Q: What does r2SCAN+rVV10 give for RbRhIrSb₂ (I-4m2, tetragonal)?
A: The electric field gradient Vzz at Sb is -9.96 ×10²¹ V/m², the Sb-site field-gradient asymmetry parameter is 0.12, the magnitude of CQ(Sb) is 131 MHz and the highest Sb NQR frequency is 39.1 MHz.

Task: estimate the r2SCAN + SOC result for electrons in CaMg(AsO4)F (C2/c).
Answer: peak relaxation-time-normalized power factor at 300 K 2.9 ×10¹⁰ W/(m K² s), peak relaxation-time-normalized power factor at 600 K 7.9 ×10¹⁰ W/(m K² s) and peak relaxation-time-normalized power factor at 900 K 14 ×10¹⁰ W/(m K² s)

Q: What does r²SCAN give for TaW₂Mo₅ (I4/mmm, tetragonal)?
A: The N(EF) is 0.48 per eV per atom.

Task: estimate the r²SCAN result for a H–Si defect pair (Hᵢ–Si_{As}) in cubic BAs.
Answer: binding energy (Si_{As}′ + Hᵢ• → (Si_{As}-Hᵢ)×, > 0 is attractive) 1.59 eV and binding energy (Si_{As}′ + Hᵢ′ → (Si_{As}-Hᵢ)′′, > 0 is attractive) -0.33 eV

Task: estimate the r2SCAN with HSE06 band edges result for Nb on Ti's site in Cu2MgTiS4 (I-42m) (in the growth that favours it most) (remark: further charges may be stable).
Answer: formation energy with the Fermi level at midgap 0.93 eV

Task: estimate the r²SCAN result for NaSr₂IrO₆ (P2₁/c, monoclinic).
Answer: rigidity modulus 41 GPa and modulus of elasticity 107 GPa

Q: What does r²SCAN give for Sc₂InSi (P2₁/m, monoclinic)?
A: The elastic stiffness C44 is 80.0 GPa, the elastic stiffness C55 is 45.2 GPa, the elastic stiffness C66 is 42.8 GPa, the elastic stiffness C15 is -21.6 GPa, the elastic stiffness C25 is 8.6 GPa and the elastic stiffness C35 is 7.5 GPa.

Q: What does HSE give for SrYIn (Pnma)?
A: The calculated minimum direct band gap is 0.22 eV, the calculated band gap including spin-orbit coupling is 0.21 eV and the calculated SOC-corrected minimum direct gap is 0.22 eV.

Task: estimate the r2SCAN+U+rVV10 result for C₃H₄FeO₅ (Pc, monoclinic).
Answer: ΔHf -0.96 eV/atom

Q: What does r²SCAN give for La₄RuIr (Cmmm, orthorhombic)?
A: The volumetric mass density is 7.14 g/cm^3.

Task: estimate the HSE result for S vacancy in Cu2MgSiS4 (Pmn21) (site 2a at 0 0.36 0.89) (remark: further charges may be stable).
Answer: E(2+/0) - E_VBM 0.33 eV, E_CBM - E(2+/0) 2.74 eV, E(0/-) - E_VBM 2.31 eV, E_CBM - E(0/-) 0.75 eV, E(-/2-) - E_VBM 2.68 eV and E_CBM - E(-/2-) 0.38 eV

Task: estimate the r²SCAN result for ordered Ba₀.₇₅Sr₀.₂₅Pd₂ (R3m, rhombohedral).
Answer: ΔHf -0.64 eV/atom

Q: What does r²SCAN give for K₄PbO₄ (P-1, triclinic)?
A: The Frohlich constant for electrons is 3.08, the polaron binding energy for electrons is 126 meV, the electron polaron effective mass is 1.1 m0 and the mean energy of the longitudinal polar phonons is 39 meV.

Task: estimate the r²SCAN result for CaNiIrGe₂ (I-4m2, tetragonal).
Answer: PDOS(EF) of calcium 3d orbitals per eV per atom of Ca 0.29, PDOS(EF) of nickel 3d orbitals per eV per atom of Ni 0.44, PDOS(EF) of iridium 5d orbitals per eV per atom of Ir 0.51, PDOS(EF) of germanium 4s orbitals per eV per atom of Ge 0.033 and PDOS(EF) of germanium 4p orbitals per eV per atom of Ge 0.28

Q: What does r2SCAN+rVV10 give for CsKLi2Se2 (P4mm)?
A: The energy above hull (E_hull) is 19 meV per atom, the crystal binding energy relative to isolated atoms is 3.12 eV/atom and the volumetric mass density is 3.55 g/cm^3.

Q: What does r²SCAN give for Li₃NiCr₃S₈ (R-3m, rhombohedral)?
A: The basal-plane hole effective mass is 1.4 m0 and the c-axis hole mass mh,c is 9.9 m0.